DFT results

Calculations on tetragonal magnesium zinc beryllium telluride MgZn2Be3Te6 (space group I-42d) with r2SCAN+rVV10 yield a magnetic moment of 0.00 μB per formula unit.
Calculations on orthorhombic barium calcium europium antimonide BaCaEuSb2 (space group Cmc21) with r2SCAN+rVV10 yield a magnetic moment of 7.0 μB per formula unit.
Calculations on monoclinic strontium zinc cobalt fluoride SrZnCo2F8 (space group P2/m) with r2SCAN+U yield a magnetic moment of 0.00 μB per formula unit.
Calculations on cubic B3H12Pu (space group Fm-3c) with DFT-r2SCAN yield a magnetic moment of 0.00 μB per formula unit.
With DFT-r2SCAN, we obtain for hexagonal tantalum tungsten silicide TaWSi (space group P-62m) a magnetic moment of 0.00 μB per formula unit.
With DFT-r2SCAN, we obtain for hexagonal BNTi2 (space group P63/mmc) a magnetic moment of 0.00 μB per formula unit.
With DFT-r2SCAN, we obtain for rhombohedral intermetallic MnCoNi6 (space group R-3m) (remark: another spin order may be lower) a magnetic moment of 9.32 μB per formula unit.
Calculations on orthorhombic magnesium manganese oxide Mg3MnO4 (space group Pmmm) with DFT-HSE06 yield a magnetic moment of 0.00 μB per formula unit.